Calculated properties

Al3C3CoW9 (space group P63/mmc); DFT-r2SCAN; energy above the convex hull 73 meV atom⁻¹; E_coh per atom 6.98 eV per atom; DOS at EF 0.44 per eV per atom; unrenormalized Sommerfeld coefficient γ0 16.6 mJ/(mol K²); calculated density 14.4 g/cm3; formation energy per atom including spin-orbit coupling -0.085 eV per atom
C6H8KN5O2 (space group C2/c); r2SCAN+rVV10; CV,m at 50 K 62 J/(mol K); CV,m at 100 K 112 J/(mol K); CV,m at 200 K 174 J/(mol K); CV,m at 298 K 229 J/(mol K); CV,m at 600 K 359 J/(mol K); CV,m at 1000 K 438 J/(mol K)
Ni3RhSi8 (space group Pm-3m); DFT-r2SCAN; mean linear expansion coefficient α at 300 K 8.790 ppm/K; average Grüneisen parameter at 300 K 1.701; Cp at 300 K 260.2 J/(mol K); S(298.15 K) 252.6 J/(mol K)
HfInSe2 (space group R3m); r2SCAN+rVV10; energy above the convex hull 90 meV atom⁻¹; E_coh per atom 4.75 eV per atom; DOS at EF 0.43 per eV per atom; unrenormalized Sommerfeld coefficient γ0 4.00 mJ/(mol K²); calculated density 7.41 g/cm3; formation energy per atom including spin-orbit coupling -1.065 eV per atom
V4CrAl3 (space group Pmmm); DFT-r2SCAN; E_coh per atom 4.33 eV per atom; DOS at EF 0.63 per eV per atom; unrenormalized Sommerfeld coefficient γ0 11.84 mJ/(mol K²); calculated density 4.87 g/cm3
Al9Rh2 (space group P21/c); DFT-r2SCAN; CV,m at 50 K 40 J/(mol K); CV,m at 100 K 126 J/(mol K); CV,m at 200 K 216 J/(mol K); CV,m at 298 K 244 J/(mol K); CV,m at 600 K 266 J/(mol K); CV,m at 1000 K 272 J/(mol K)
Ta5NbIn2 (space group I4/mmm); PBEsol+DMFT; electronic specific-heat coefficient γ 9.536 mJ/(mol K²)
Ta7Mo (space group I4/mmm), +0.5% biaxial strain in the (001) plane; PBEsol+DMFT; electronic specific-heat coefficient γ 21.768 mJ/(mol K²)
Nb4VW3 (space group Pmmm); DFT-r2SCAN; energy above the convex hull 45 meV atom⁻¹; E_coh per atom 6.80 eV per atom; DOS at EF 0.83 per eV per atom; unrenormalized Sommerfeld coefficient γ0 15.76 mJ/(mol K²); calculated density 12.1 g/cm3; formation energy per atom including spin-orbit coupling -0.007 eV per atom
Ag4Ga2MgZn2 (space group C2/m); DFT-r2SCAN; energy above the convex hull 52 meV atom⁻¹; E_coh per atom 2.45 eV per atom; DOS at EF 0.26 per eV per atom; unrenormalized Sommerfeld coefficient γ0 5.58 mJ/(mol K²); calculated density 8.11 g/cm3
GaPd4SnZn2 (space group P4/mmm); DFT-r2SCAN; energy above the convex hull 57 meV atom⁻¹; E_coh per atom 3.71 eV per atom; DOS at EF 0.37 per eV per atom; unrenormalized Sommerfeld coefficient γ0 6.96 mJ/(mol K²); calculated density 10.27 g/cm3; formation energy per atom including spin-orbit coupling -0.526 eV per atom
HfO6Sc2Sr (space group P-3m1); DFT-r2SCAN; lowest zone-center optical phonon frequency (negative if imaginary) 61.05 cm^-1; mean linear expansion coefficient α at 300 K 7.895 ppm/K; average Grüneisen parameter at 300 K 1.522; Cp at 300 K 198.0 J/(mol K); S(298.15 K) 211.3 J/(mol K)
HfTa4Mo (space group C2/m); DFT-r2SCAN; energy above the convex hull 92 meV atom⁻¹; E_coh per atom 7.30 eV per atom; DOS at EF 1.15 per eV per atom; unrenormalized Sommerfeld coefficient γ0 16.26 mJ/(mol K²); calculated density 15.17 g/cm3; formation energy per atom including spin-orbit coupling 0.002 eV per atom
AlCaIn2Mn (space group P4/mmm); PBEsol+DMFT (remark: not the ground state); electronic specific-heat coefficient γ 6.470 mJ/(mol K²)
CoPt (space group R-3m), at 10 GPa; PBEsol+DMFT; electronic specific-heat coefficient γ 39.50 mJ/(mol K²)
HfRu2Sc2 (space group P-3m1); PBEsol+DMFT; electronic specific-heat coefficient γ 7.075 mJ/(mol K²)